## trigonal KGdAu<sub>2</sub>Sb<sub>2</sub> in P-3m1, trigonal
r2SCAN+rVV10 results
first-neighbor distance r(Au–Sb): 2.70 angstrom
first-neighbor distance r(Gd–Au): 3.14 angstrom
first-neighbor distance r(K–Sb): 3.59 angstrom

## Hf3Al2N in P4132
r²SCAN results
first-neighbor distance r(Hf–N): 2.28 angstrom
shortest Al–Al distance: 2.69 angstrom

## tetragonal Cu<sub>2</sub>AuSiS<sub>4</sub> in I-42m, tetragonal
r²SCAN results
first-neighbor distance r(Si–S): 2.14 angstrom
first-neighbor distance r(Cu–S): 2.29 angstrom
first-neighbor distance r(Au–S): 2.48 angstrom

## tetragonal Mn<sub>3</sub>Ga<sub>2</sub>Cr<sub>12</sub>Se<sub>24</sub> in I-4m2, tetragonal
r²SCAN results
first-neighbor distance r(Ga–Se): 2.42 angstrom
first-neighbor distance r(Cr–Se): 2.48 angstrom
first-neighbor distance r(Mn–Se): 2.49 angstrom

## Bi2ZnO4 in P42/mbc
r²SCAN results
first-neighbor distance r(Bi–O): 2.07 angstrom
first-neighbor distance r(Zn–O): 2.11 angstrom

## tetragonal FeZn<sub>4</sub> in I4/m, tetragonal
r²SCAN results
shortest Zn–Zn distance: 2.61 angstrom
first-neighbor distance r(Fe–Zn): 2.64 angstrom

## Zr4NiP in P4/mcc
r²SCAN results
shortest Ni–Ni distance: 2.68 angstrom
shortest P–P distance: 2.68 angstrom
first-neighbor distance r(Zr–Ni): 2.76 angstrom

## orthorhombic Zr<sub>5</sub>Ge<sub>4</sub> in Pnma, orthorhombic
r²SCAN results
shortest Ge–Ge distance: 2.62 angstrom
first-neighbor distance r(Zr–Ge): 2.67 angstrom

## PdCuZn2 in P4/mmm
r²SCAN results
first-neighbor distance r(Cu–Zn): 2.54 angstrom
first-neighbor distance r(Pd–Zn): 2.62 angstrom

## tetragonal YAu<sub>4</sub> in I4/m, tetragonal
r²SCAN results
shortest Au–Au distance: 2.98 angstrom
first-neighbor distance r(Y–Au): 3.00 angstrom

## rhombohedral YSc<sub>2</sub>AlS<sub>6</sub> in R3, rhombohedral
r²SCAN results
first-neighbor distance r(Al–S): 2.44 angstrom
first-neighbor distance r(Sc–S): 2.53 angstrom
first-neighbor distance r(Y–S): 2.66 angstrom

## monoclinic BaPd<sub>2</sub>S<sub>4</sub> in P2<sub>1</sub>/m, monoclinic
r²SCAN results
shortest S–S distance: 2.09 angstrom
first-neighbor distance r(Pd–S): 2.33 angstrom
first-neighbor distance r(Ba–S): 3.18 angstrom